First-principles data

formula & theory & result \\
\hline
ferroelectric LiNbO$_3$ & DFT-HSE06 & conventional cell volume (hexagonal axes) 315.9 Å³; number of atoms in the cell 30 \\
stannite-type Cu$_2$ZnGeTe$_4$ & DFT (LDA) & conventional cell volume (Z = 2) 420.6 Å³ \\